| Compound | Space group | Theory | Result |
|---|---|---|---|
| Ga7ZnLa2 | P-4m2 | r²SCAN | hull distance 0.0 meV per atom; crystal binding energy relative to isolated atoms 3.49 eV per atom; D(EF) 0.27 per eV per atom; Sommerfeld constant without mass enhancement 6.3 mJ/(mol K²); D_calc 6.87 g cm⁻³ |
| Cu6BaGe2 | P4/mmm | r²SCAN | hull distance 68 meV per atom; crystal binding energy relative to isolated atoms 3.83 eV per atom; D(EF) 0.38 per eV per atom; Sommerfeld constant without mass enhancement 8.01 mJ/(mol K²); D_calc 7.18 g cm⁻³ |
| W2FeIr9 | P4/mmm | r²SCAN | hull distance 0.0 meV per atom; crystal binding energy relative to isolated atoms 7.35 eV per atom; D(EF) 0.34 per eV per atom; Sommerfeld constant without mass enhancement 9.7 mJ/(mol K²); D_calc 20.82 g cm⁻³; heat of formation with spin-orbit effects included -0.286 eV per atom |
| Pd3ZrSr2Sb4 | P-4m2 | r²SCAN | hull distance 59 meV per atom; crystal binding energy relative to isolated atoms 4.03 eV per atom; D(EF) 0.41 per eV per atom; Sommerfeld constant without mass enhancement 9.7 mJ/(mol K²); D_calc 7.24 g cm⁻³; heat of formation with spin-orbit effects included -0.853 eV per atom |